| Formula | Space group | Functional | Result |
|---|---|---|---|
| cubic Cs2LiSbCl6 | Fm-3m | HSE06 | cell volume 1182 Å³; number of formula units Z 4; volume per atom 29.56 Å³ |
| copper | - | GFN1-xTB (tight binding) | cell volume 55.92 Å³; number of atoms in the cell 4; volume per atom 13.98 Å³ |
| indium(III) nitride | - | GFN1-xTB (tight binding) | cell volume 69.66 Å³; number of atoms in the cell 4 |
| LaPb3 | Pm-3m | LDA | cell volume 112.7 Å³; number of formula units Z 1 |
| Sn3O4 | P21/c | HSE06+D3 | cell volume 227.4 Å³; number of formula units Z 2; volume per atom 16.24 Å³ |
| rhombohedral FeCuSi4 | R-3m | PBE | cell volume (hexagonal axes) 247.1 Å³; number of atoms in the cell 18 |
| LaYP2 | R-3m | rMS-RPBEl | cell volume (hexagonal axes, Z = 3) 305.7 Å³ |
| triclinic Te5Se7 | P1 | PBEsol | cell volume (12 atoms) 325.5 Å³ |
| O1-NiO2 | P-3m1 | vdW-DF2 | cell volume (Z = 1) 31.88 Å³ |
| orthorhombic K2PdF3Br | Amm2 | r2SCAN | cell volume (Z = 2) 281.9 Å³ |
| half-Heusler lithium zinc arsenide | - | r2SCAN | cell volume (Z = 4) 201.2 Å³ |
| Hg3SnF6 | C2/m | r2SCAN | cell volume (Z = 2) 356.2 Å³ |